First-principles data

r²SCAN+rVV10 gives YCsSe₂ in P6₃/mmc an electron effective mass in the ab plane of 0.48 m_e and an electron effective mass along the c axis of 0.56 m_e.
r2SCAN gives Cd₂CuTeO₆ in C2/m a m_e*[010] of 0.74 m_e, an effective electron mass at 11° to the ab-plane normal of 0.92 m_e and an electron effective mass at 11° from the a axis of 1.2 m_e.
r²SCAN+U predicts that NiFe2O4 in P4122 has an electron effective mass in the ab plane of 21 m_e and an electron effective mass along the c axis of 5.8 m_e.
r²SCAN+rVV10 gives BaLaAuSe2S in Cmcm an effective electron mass in the a direction of 0.57 m_e, an electron effective mass along the c axis of 1.1 m_e and a m_e*[010] of 1.1 m_e.